crystal, space group, functional, result
Au1 Sb3 Sn4, #31, DFT (PBEsol), unit cell volume 551.0 Å³; number of formula units Z 2; volume per atom 34.44 Å³
Ru2 Sc1 Ti2 V2 Zr1, #115, r2SCAN meta-GGA, unit cell volume 132.1 Å³; number of formula units Z 1